Calculated properties

[rev-vdW-DF2] TiPt3S3TeSe4 (space group Cm): cell volume V = 505.7 Å³, number of atoms in the cell = 24
[MACE-MPA-0 (machine-learned potential)] Mg2Sn3O8 (space group C2/m): cell volume = 335.4 Å³, number of formula units Z = 2